DFT results

Sr3In2Ga4 in C2/m
functional: r2SCAN meta-GGA
⟨V_Bader⟩(Sr): 21.6 Å³
⟨V_Bader⟩(In): 34.6 Å³
⟨V_Bader⟩(Ga): 29.6 Å³

BaYAu2 in P4/mmm
functional: r2SCAN meta-GGA
⟨V_Bader⟩(Ba): 27.4 Å³
⟨V_Bader⟩(Y): 15.6 Å³
⟨V_Bader⟩(Au): 32.5 Å³

CuNi₃Se₆ in R3
functional: r2SCAN meta-GGA
⟨V_Bader⟩(Cu): 11.6 Å³
⟨V_Bader⟩(Ni): 10.8 Å³
⟨V_Bader⟩(Se): 22.1 Å³

ScZn2Sn2 in Cmcm
functional: r2SCAN meta-GGA
⟨V_Bader⟩(Sc): 12.5 Å³
⟨V_Bader⟩(Zn): 16.1 Å³
⟨V_Bader⟩(Sn): 26.8 Å³

Ta₆Mo₅Ir in Immm
functional: r2SCAN meta-GGA
⟨V_Bader⟩(Ta): 14.8 Å³
⟨V_Bader⟩(Mo): 17.4 Å³
⟨V_Bader⟩(Ir): 21.9 Å³

TiRhZn in P-3m1
functional: r2SCAN meta-GGA
⟨V_Bader⟩(Ti): 9.6 Å³
⟨V_Bader⟩(Rh): 20.3 Å³
⟨V_Bader⟩(Zn): 13.4 Å³

In₂PaCl₆ in P2₁/c
functional: r2SCAN+rVV10
⟨V_Bader⟩(In): 30.5 Å³
⟨V_Bader⟩(Pa): 19.2 Å³
⟨V_Bader⟩(Cl): 32.0 Å³

Ba2SnTe5 in Pnma
functional: r2SCAN+rVV10
⟨V_Bader⟩(Ba): 28.4 Å³
⟨V_Bader⟩(Sn): 25.1 Å³
⟨V_Bader⟩(Te): 42.2 Å³